{"formula": "monoclinic K3Ag3Nb2S8", "sg": "C2/c", "xc": "r2SCAN+rVV10", "minimum Nb–S interatomic distance [Å]": 2.27, "minimum Ag–S interatomic distance [Å]": 2.52, "minimum K–S interatomic distance [Å]": 3.20}
{"formula": "tetragonal InVO4", "sg": "I4_1/amd", "xc": "HSE", "ΔEf [eV atom⁻¹]": -2.05}
{"formula": "monoclinic Bi2NiSnO6", "sg": "P2_1/c", "xc": "r2SCAN+U shifted to the HSE06 gap", "n (E ∥ b, λ = 589 nm)": 2.43, "refractive index (589 nm, 7° from c)": 2.46, "refractive index (589 nm, nearly ⊥ bc plane)": 2.47}
{"formula": "chalcopyrite CuAlSe2", "case": "H_i", "xc": "r2SCAN with HSE06 band edges", "(+1/−1) CTL above the VBM [eV]": 0.94, "(+1/−1) CTL below the CBM [eV]": 1.34}
{"formula": "monoclinic Rb2KHoF6", "sg": "P2_1/c", "case": "V_F^0, 4e site (0.27, 0.74, 0.45), under F-rich conditions", "xc": "r²SCAN", "formation energy before geometry optimization [eV]": 6.78, "change in net magnetisation with 4f moments omitted [μ_B]": 1}
{"formula": "rhombohedral AgHgTeI", "sg": "R3m", "xc": "r2SCAN+rVV10", "mean Bader basin volume V_Bader of Ag [Å3]": 25.9, "mean Bader basin volume V_Bader of Hg [Å3]": 30.0, "mean Bader basin volume V_Bader of Te [Å3]": 39.1, "mean Bader basin volume V_Bader of I [Å3]": 44.6}
{"formula": "simple cubic Sn", "lab value": "Sn (I41/amd): longitudinal speed of sound 3380 m/s (293 K), transverse speed of sound 1670 m/s (298 K, rolled); Sn (phase not stated): Debye temperature 195 K (calorimetric, low temperature)", "xc": "r²SCAN", "remark": "metallic, and in good metals electrons carry most of the heat", "bulk/shear modulus ratio": 3.30, "longitudinal elastic wave velocity (vl) [km/s]": 3.29, "S-wave velocity VS [km/s]": 1.53, "average acoustic velocity [km/s]": 1.72, "Debye temperature [K]": 168, "amorphous limit of the lattice thermal conductivity [W/m-K]": 0.38}
{"formula": "rhombohedral Ga3AlN3P", "sg": "R3m", "xc": "MACE-MPA-0 (machine-learned potential)", "lowest ω_opt(Γ) (< 0 if imaginary) [1/cm]": 127.6}